Mg3Hg5S6Se2 in P3m1 was studied in PET-OMat-S (machine-learned potential), where its wavenumber of the lowest-lying optical phonon at the Brillouin zone centre (negative if imaginary) equals 15.22 cm-1.
Within HSE06, orthorhombic CsAgZnSe2 in Cmme is found to have a calculated smallest direct band-gap energy Eg,dir of 2.88 eV and a calculated band-gap energy (incl. SOC) of 2.81 eV.
hexagonal NaCdP in P6_3/mmc was studied in PET-OMAD-S (machine-learned potential), where its atomic volume equals 22.1 Å^3/atom.
orthorhombic Ti3Rh in Cmcm was studied in r²SCAN, where its C44 equals 65.7 GPa, its C55 equals 70.5 GPa and its C66 equals 53.9 GPa.
Gd in R-3m was studied in r²SCAN, where its R(450 nm) equals 49 %, its R(550 nm) equals 49 %, its R(633 nm) equals 48 % and its R(650 nm) equals 50 %.
Within r²SCAN, orthorhombic La2Pt3 in Cmce is found to have an average Bader charge of La of 1.53 e and an average Bader charge of Pt of -1.02 e.
Within r²SCAN, orthorhombic HfPTe in Immm is found to have a calculated band-gap energy (incl. SOC) of 0.00 eV.
monoclinic RuCu2Zn8 in C2/m was studied in r²SCAN, where its B0 equals 127 GPa.
Within r2SCAN+rVV10, CaInTe2 in P4/mmm is found to have an unscreened free-electron (Drude) plasma energy of 4.27 eV, a minimum unscreened plasma energy over polarizations of 3.46 eV, a position of the lowest plasmon resonance of 1.35 eV, an interband transition threshold of 1.56 eV, a transparency bandwidth above the plasmon resonance of 0.21 eV and a solar absorptance of an opaque sample of 59 %.
Within DD-RSH-CAM, TePI in P3m1 (on the lattice of TeAsI) is found to have a calculated minimum direct energy gap of 1.300 eV.
CuFeBr2I2 in P1 (+2% biaxial strain in the (001) plane, other dimensions held) was studied in r2SCAN+rVV10 (remark: doubtful), where its orientationally averaged effective hole mass (harmonic average) equals 1.758 m0.
Nitrogen substituting for oxygen (NO) in cubic Ba2ZrTiO6 in Fm-3m was studied in r2SCAN with HSE06 band edges, where its ZPL of the conduction-band-to-defect transition (initial charge state 0) equals 2.19 eV, its Franck–Condon shift for electron capture at charge 0 equals 1.13 eV, its average phonon energy for electron capture in charge state 0 equals 57 meV, its lower limit on the Huang–Rhys factor for electron capture by a center of charge 0 equals 19.8, its classical electron capture barrier for charge state 0 equals 0.25 eV and its free-to-bound emission peak (radiative electron capture, initial q = 0) equals 1.06 eV.
triclinic C17H15NO5 in P-1 was studied in r2SCAN+rVV10, where its heat of formation equals -0.15 eV atom⁻¹.
Within GFN1-xTB (tight binding), NbW6 in R-3m is found to have a wavenumber of the lowest-lying optical phonon at the Brillouin zone centre (negative if imaginary) of 123.7 cm-1.
a monoclinic Ag2CuFeF7(11-1) slab in C2/c (top layer F, then F and F and, on the other side, top layer 2 F, then F) was studied in r2SCAN+U, where its average surface energy of the two slab faces equals 0.60 J m-2, its filled surface-state level above Ev equals 0.26 eV, its E_CBM − ESS (lowest unoccupied surface state) equals 0.17 eV and its average isotropic surface stress (positive = tensile) equals 1.0 N/m.
Within PBEsol, CaLu2Ru in P4/mmm is found to have a heat of formation of -0.23 eV atom⁻¹.